Simulation summary

LAK gives manganese aluminum (space group Pm$\bar{3}$m, No. 221) a unit cell volume (2 atoms) of 28.83 Å³.
HSE06 predicts that Ba2NbMoO6 (space group P63/mmc) has a unit cell volume (Z = 4) of 555.6 Å³.
r²SCAN+rVV10 gives Cu$_{2}$MnAlTe$_{4}$ (space group I$\bar{4}$2m, No. 121) a unit cell volume of 435.4 Å³ and a number of formula units Z of 2.
PET-OMat-S (machine-learned potential) gives KLiO (space group P4/nmm, No. 129) a unit cell volume (6 atoms) of 84.14 Å³.
PET-OMAD-S (machine-learned potential) predicts that SrCu$_{2}$SiAs (space group I4mm, No. 107) has a unit cell volume of 173.7 Å³, a number of formula units Z of 2 and a volume per atom of 17.37 Å³.
r²SCAN+D3(BJ) predicts that LuInTe$_{3}$ (space group Cmc2$_{1}$, No. 36) has a unit cell volume (20 atoms) of 700.1 Å³.
PBEsol gives Ga$_{4}$P$_{3}$Bi (space group I$\bar{4}$2m, No. 121) a unit cell volume (16 atoms) of 359.4 Å³.
r²SCAN+D3(BJ) gives Y$_{2}$GeCl$_{2}$ (space group R$\bar{3}$m, No. 166) a unit cell volume (hexagonal axes, Z = 3) of 395.2 Å³.